Simulation summary

| compound | space group | method | result |
|---|---|---|---|
| Ag2CrO4 (silver(I) chromate) | Pnma | vdW-DF3-opt2 | unit cell volume (Z = 4) 383.0 Å³ |
| HfPtSSe3 | P3m1 | optB88-vdW | unit cell volume 139.9 Å³; number of formula units Z 1 |
| HfZrCl8 | P2 | PBE+D3(BJ) | unit cell volume 274.1 Å³; number of formula units Z 1; volume per atom 27.41 Å³ |
| ordered ZrSe0.75S1.25 | Cm | rVV10 | unit cell volume 582.6 Å³; number of atoms in the cell 24; volume per atom 24.27 Å³ |